Simulation summary

DFT-r2SCAN run on K2Zn(SeO3)2 (R-3m, No. 166) finished: rms displacement at 298 K (K, c) = 0.113 Å, rms displacement at 298 K (K, perpendicular to c) = 0.147 Å, rms displacement at 298 K (Zn, c) = 0.107 Å, rms displacement at 298 K (Zn, perpendicular to c) = 0.092 Å, rms displacement at 298 K (Se, c) = 0.094 Å, rms displacement at 298 K (Se, perpendicular to c) = 0.087 Å